{"compound": "Y4Al2O9", "space_group": "P21/c", "system": "neutral Y vacancy, site 4e at 0.16 0.62 0.58, Y-rich", "method": "r2SCAN", "E_form [eV]": 14.42}
{"compound": "Ba2Sn3O8", "space_group": "C2/m", "system": "at 600 K", "method": "r2SCAN", "frequency at which the normalised accumulated lattice thermal conductivity reaches 50% [cm⁻¹]": 51, "frequency at which the normalised accumulated lattice thermal conductivity reaches 90% [cm⁻¹]": 155}
{"compound": "RbGaSi3O8", "space_group": "P-1", "method": "HSE06", "theoretical min. direct gap [eV]": 6.56, "theoretical E_g (with SOC) [eV]": 6.50}
{"compound": "SrCu2RhN3", "space_group": "Cmc21", "method": "r2SCAN", "formation energy [eV atom⁻¹]": 0.20}
{"compound": "Bi2InO4F", "space_group": "C2/m", "system": "(001) plane strained biaxially by -1.6%", "method": "PBEsol", "median photon energy of the optical transitions [eV]": 6.100, "strain energy [meV per atom]": 4.939, "mean biaxial stress (tension positive) [GPa]": -3.191}
{"compound": "Rb2Pt(CN)4", "space_group": "Imma", "system": "substitutional P impurity at the N site, on the 8g position, fractional coordinates 0.25, 0.53, 0.25", "method": "r2SCAN with HSE06 band edges", "N_unpaired (q = +1)": 1, "N_unpaired (q = 0)": 0.00}
{"compound": "Cs2ScU3O12", "space_group": "R-3m", "method": "r2SCAN", "real part of the dielectric constant at a wavelength of 633 nm": 4.0, "Im(ε) at 633 nm": 0.79}
{"compound": "C15 PuRh2", "system": "substitutional Pd impurity at the Rh site, 1 out of 16", "method": "PET-OMat-S (machine-learned potential)", "ΔE_sub [eV]": -0.13}